Simulation summary

HSE06 hybrid DFT gives orthorhombic Hf6 Mn1 N2 V1 in No. 38 (remark: doubtful: the cell and its end members may not have kept one structure) an energy of mixing from Hf3MnN and Hf3VN in the Cmcm structure of -229.4 meV/atom.